formula & space group & system & method & remark & theoretical bandgap energy [eV] & experimental value \\
\hline
WMoS3Te & Pm & sheet, 1 layer & GW (G0W0 from PBE) & - & 2.3 & - \\
pilsenite (Bi₄Te₃) & - & - & r²SCAN+rVV10 & - & 0.0 & - \\
perovskite MnVO3 & Pnma & - & hybrid DFT (HSE06) & - & 1.5 & - \\
AgI₂O₈V & #56 & structure from r2SCAN relaxation & B3LYP & it relaxed far from the starting structure & 3.0 & - \\
löllingite-type As₂Ru & - & structure from r2SCAN relaxation & G0W0 from PBE & - & 0.8 & optical gap = 0.8 eV (powder, 295 K, approximate, diffuse reflectance) \\
Ba₃IrO₆ & #12 & - & mBEEF & - & 0.4 & - \\
La₃LiMnO₈Sr & #38 & - & hybrid DFT (HSE06) & - & 3.6 & - \\
BaCaTi2O6 & Pmm2 & +2.4% biaxial strain in the (100) plane, other dimensions held & hybrid DFT (HSE06) & - & 4.0 & - \\
RhScSe₃ & #161 & - & DFT (r2SCAN) & - & 0.2 & - \\
orthorhombic BaSi₂ & #62 & start: r²SCAN & GW (G0W0 from r²SCAN) & - & 1.4 & band gap = 1.3 eV (orthorhombic BaSi2 type, 300 K, indirect) \\
Ba₂O₆WZn & #225 & - & hybrid DFT (HSE06) & - & 4.5 & - \\
GaLi₂Rh & #216 & (001) plane strained biaxially by -1.2% & GW (G0W0 from PBEsol) & - & 0.0 & - \\
TaW₂ & #63 & - & HISS & - & 0.0 & - \\
Ag₃FeO₈Pd₃ & #12 & - & hybrid DFT (HSE06) & - & 0.0 & - \\
RhPtP & F-43m & - & hybrid DFT (HSE06) & - & 0.0 & - \\
ordered Sc₀.₈Ga₀.₂N & #166 & - & hybrid DFT (HSE06) & - & 1.4 & - \\
C₈H₂₀Cu₂I₂N₄S₄ & #2 & - & HSE06+D3 & - & 3.3 & - \\
PdCuSn4 & P4/mmm & -0.75% uniaxial strain along [001] & r²SCAN+SOC & - & 0.0 & - \\
YbRuGe & P4/nmm & - & hybrid DFT (HSE06) & - & 0.0 & - \\
davemaoite (CaO₃Si) & #221 & +1% strain applied along the [001] axis & DFT-LDA & - & 4.2 & - \\
C4H6I2N2Zn & Cmcm & at 2 GPa & RS-DDH & - & 6.2 & - \\
CsCoOsP2 & I-4m2 & - & DFT (r2SCAN) & - & 0.0 & - \\
Ir2PtPd & P4/mmm & on the lattice of Ir2PtNi & DFT (r2SCAN) & - & 0.0 & - \\
Y5Pd4Ga & P4/mmm & - & DFT (r2SCAN) & - & 0.0 & - \\
B1 CTi & - & - & r²SCAN+rVV10 & - & 0.0 & - \\
PdSnTa₆ & #143 & - & DFT (PBEsol) & - & 0.0 & - \\
Ge₆La₂Mg & #12 & - & DFT (r2SCAN) & - & 0.0 & - \\
CSe₂TaV & #156 & - & r²SCAN+rVV10 & - & 0.0 & - \\
RbFeTe2 & C2/c & - & DFT (PBEsol) & doubtful: the gap is so narrow that the bands may be crossed or inverted & 0.1 & - \\
BeCdS₂ & #33 & - & HSE06+D3 & - & 3.7 & - \\
B₂CS & #122 & - & hybrid DFT (HSE06) & - & 2.2 & - \\
Br₂GdO₂Sb & #99 & - & hybrid DFT (HSE06) & - & 2.5 & - \\